First-principles data

## niobium cobalt platinum germanide (Nb4CoPt3Ge4) (Pm)
PBEsol results
unit cell volume (Z = 1): 182.7 Å³
volume per atom: 15.23 Å³

## Co3N (P6322)
MACE-MPA-0 (machine-learned potential) results
unit cell volume (Z = 2): 75.36 Å³
volume per atom: 9.420 Å³

## lithium hafnium molybdenum oxide (Li2HfMoO6) (R3)
PET-OMat-S (machine-learned potential) results
unit cell volume (hexagonal axes): 347.0 Å³
number of formula units Z: 3
volume per atom: 11.57 Å³

## CuAl2-type FeGe2
r²SCAN results
unit cell volume: 172.0 Å³
number of atoms in the cell: 12
volume per atom: 14.33 Å³

## In2 Mg1 Se2 Te2 (C2)
r2SCAN+rVV10 results
unit cell volume: 444.9 Å³
number of atoms in the cell: 14

## ordered Ag2Te0.5S2.5 (I4/m)
CHGNet 0.3.0 (machine-learned potential) results
unit cell volume (20 atoms): 405.4 Å³
volume per atom: 20.27 Å³

## C5 Nb1 Si4 (I-4)
vdW-DF3-opt1 results
unit cell volume: 224.2 Å³
number of atoms in the cell: 20

## B1 Ba1 Bi1 S4 (C2/m)
r²SCAN results
unit cell volume: 713.8 Å³
number of atoms in the cell: 28